DFT results

r²SCAN gives Mg$_3$TcH$_7$ [P6$_3$/mmc] a shear modulus G of 48.8 GPa, a Young modulus of 118 GPa, a Poisson's ratio σ of 0.21, a calculated density of 2.82 g/cm3, a modulus of hydrostatic compression of 64.9 GPa and a universal anisotropy of 0.19.
r²SCAN gives CaPtSn$_2$ [Cmcm] a reflectivity at 450 nm of 53 %, a reflectivity at 550 nm of 53 %, a reflectivity at 633 nm of 50 % and a reflectivity at 650 nm of 49 %.
r²SCAN gives KRuO4 [I41/a] an average spin moment m$_s$ per Ru site including the moments it induces of 0.93 μB.
r²SCAN gives SnSi$_5$C$_6$ [P-4m2] a θ$_D$^el of 953.9 K.
r2SCAN+rVV10 gives a neutral selenium-site vacancy in LiCr$_2$TiSe$_6$ [P-3m1] (2d position, fractional coordinates 1/3, 2/3, 0.1, selenium-rich environment) a formation energy of 1.66 eV.
r2SCAN+D3(BJ) gives Ti$_3$S$_2$Se$_4$ [P3m1] a frequency of the lowest Γ-point optical mode (negative values denote imaginary frequencies) of 26.43 cm-1.
r²SCAN predicts that Ca2MnN3 [C2/c] (at 600 K) has an a-axis phonon thermal conductivity κ$_{ph}$ of 1.5 W/(m·K), a b-direction phonon thermal conductivity k$_{ph}$ of 1.5 W/(m·K) and a κ$_L$ along c of 1.6 W/(m·K).
HSE06 with independent particles predicts that Be2Ge5N8 [P21/m] (wavelength: 589) has a linear absorption coefficient at a wavelength of 589 nm from HSE06 hybrid-functional bands of 0 per μm, an electronic dielectric constant ε$_∞$ (HSE06, IPA) of 4.50 and an Abbe number ν$_d$ calculated with HSE06 bands of 37.0.
r2SCAN with HSE06 band edges gives nitrogen at the sulfur position in stannite CuZn$_2$InS$_4$ [I-42m] (under the most favorable growth conditions for the defect) (remark: further charges may be stable) a defect formation energy at the valence band maximum (q = 0) of 2.84 eV and a defect formation energy at the valence band maximum (q = -1) of 3.43 eV.
phonons alone in r2SCAN, at 300 K predicts that Ta$_4$C$_3$ [R3m] has an electron MFP at 300 K from r²SCAN of 8.0 nm.
r²SCAN predicts that KAlS$_2$ [C2] has an a of 12.13 Å, a unit-cell parameter b of 7.031 Å, a c-axis lattice parameter of 5.827 Å, a calculated density of 1.782 g/cm3, a ⟨d$_{NN}$⟩ of 2.473 Å and a β angle of the conventional unit cell of 102.5 °.
HSE predicts that a silver interstitial defect in non-crystalline O$_{66.67}$Ti$_{33.33}$ (remark: this method missed its lab check; a learned potential made the glass) has a std. dev. over sites, vertical level vs. VBM, +2 → +1 of 0.19 eV and a std. dev. over sites, vertical level vs. VBM, +1 → +2 of 0.17 eV.
r²SCAN predicts that LiBa4TaNb2O12 [I4/mmm] has an atomic volume of 13.9 Å³/atom.
r2SCAN+rVV10 predicts that the 121Sb Mössbauer resonance in Fr$_3$Sb$_2$Cl$_9$ [P-3m1] has a Sb isomer shift relative to InSb of -9.43 mm/s, an antimony nuclear quadrupole coupling e²Qq of 2.52 mm/s, a principal component of the electric field gradient at the antimony site of -5.74 ×10²¹ V/m² and an asymmetry parameter of the electric field gradient at Sb of 0.00.
r²SCAN predicts that Pd$_2$ScO$_4$ [I4$_1$/a] has a size of the O NMR quadrupolar coupling C$_Q$ of 5.67 MHz and a max. NQR freq. (O) of 1.65 MHz.
HSE06+BSE gives Sc$_2$SbAsO$_6$ [R3m] an exciton binding energy (lowest direct state) of 0.557 eV, an optical gap (lowest bright exciton) of 4.831 eV and a n(589 nm) with excitonic effects of 2.168.
r2SCAN+rVV10 gives Ti$_{12}$GeW$_2$O$_{32}$ [C2] a shear modulus G of 62 GPa and a Young modulus of 162 GPa.
DFT-LDA predicts that a (1 0 0)-oriented Zr$_4$TiIn$_3$ surface [I4/mmm] (film 8.7 angstroms in thickness) (remark: doubtful: it includes the strain energy of another functional's geometry) has a surface formation energy of 1.66 J m⁻².
r2SCAN+U gives yttrium iron borate (YFe$_3$(BO$_3$)$_4$) [P3$_1$21] a K$_0$ of 164 GPa.
r2SCAN with HSE06 band edges gives interstitial aluminum in wurtzite aluminum arsenide [P6$_3$mc] (remark: further charges may be stable) a trap level E$_t$ − E$_v$ (2+/1+) of 0.60 eV, a trap depth E$_c$ − E$_t$ (2+/1+) of 1.79 eV, a trap level E$_t$ − E$_v$ (1+/0) of 2.35 eV and a trap depth E$_c$ − E$_t$ (1+/0) of 0.04 eV.
r2SCAN with HSE06 band edges gives Fe on Sc's site in Sc2Se2S [C2/m] (site 4g at 0 0.34 0) a ZPL energy for hole capture by the -1 charge state of 0.89 eV, a structural relaxation energy after a defect of charge -1 captures a hole of 0.34 eV, a mean phonon energy E$_{ph}$ for capture of a hole by the -1 charge state of 29 meV, a lower limit on the Huang–Rhys factor for hole capture by a center of charge -1 of 11.6, a classical energy barrier for hole capture by multiphonon emission at charge -1 of 0.23 eV and a PL peak position for radiative hole capture by the -1 charge state of 0.55 eV.
r2SCAN + SOC predicts that p-type carriers in Rb$_2$Ba$_3$Cu$_2$Sb$_2$S$_{10}$ [C2/m] (remark: The undoped crystal's own electrons and holes change the coefficient by 10 μV/K or more up to 10¹⁸ per cm³ at 900 K, and the second set's often at heavier doping and lower temperature too. Those values hang on the gap, and on giving electrons and holes the same relaxation time. r2SCAN usually makes a gap too narrow) has a peak τ-scaled power factor σS²/τ at 300 K of 7.7 ×10¹⁰ W/(m K² s), a peak τ-scaled power factor σS²/τ at 600 K of 9.5 ×10¹⁰ W/(m K² s) and a peak τ-scaled power factor σS²/τ at 900 K of 10 ×10¹⁰ W/(m K² s).
r²SCAN predicts that Al$_5$C$_3$N [P6$_3$/mmc] (T/K = 300) has a κ$_{ph}$ of 17 W/(m·K), a monoisotopic lattice thermal conductivity of 17 W/(m·K), a lattice thermal conductivity at a grain size of 100 nm of 11 W/(m·K), a lattice component of thermal diffusivity of 6.8 mm²/s, a C$_V$ per unit volume of 2.43 MJ/(m³ K) and a C$_v$-weighted anharmonic phonon linewidth as % of frequency of 2.7.
r²SCAN gives Cs$_2$NaAsBrCl$_5$ [I4mm] an electron effective mass of 0.55 mₑ.
HSE06 + SOC predicts that MgAl$_2$Si$_2$ [P-3m1] has an intrinsic S at 300 K of -18 μV K⁻¹, an intrinsic S at 600 K of -29 μV K⁻¹ and an intrinsic S at 900 K of -40 μV K⁻¹.
GGA-PBEsol gives Mn$_2$Pt$_3$ [I4/mmm] (remark: not the ground state) a K$_0$ of 186 GPa.
r²SCAN gives Ca$_2$Pt$_3$AuSi$_4$ [P-4m2] an atomic volume of 17.8 Å³/atom.
diffusion Monte Carlo on cohesion (with LDA's fixed nodes, against r2SCAN+rVV10) predicts that Te2Br [C2/m] has a cohesive energy correction ΔE$_{coh}$ from diffusion quantum Monte Carlo of -0.19 eV per atom.
HSE predicts that a (1 0 0)-oriented MnCo$_4$ surface [I4/m] (film 8.2 angstroms in thickness) has a vacuum work function of 3.92 eV.
r2SCAN+rVV10 gives R-3m BaSiF$_6$(10-10) on top of C2/c Nb$_2$O$_5$(111) an interfacial work of separation of 0.642 J m⁻², a minimum distance across the interface d$_{min}$ of 2.29 Å and an interface dipole of -0.558 eV.
r²SCAN predicts that Na$_4$Mn$_3$CrSe$_8$ [R-3m] has a mean Na Bader volume of 9.5 Å^3, a mean Mn Bader volume of 11.4 Å^3, a mean Cr Bader volume of 10.8 Å^3 and a mean Se Bader volume of 32.1 Å^3.
r²SCAN predicts that Cu3Au-type HfRh$_3$ has a theoretical bandgap energy of 0.00 eV. Measurements on it find a band gap of 0 eV (Cu3Au type, a metal, no gap).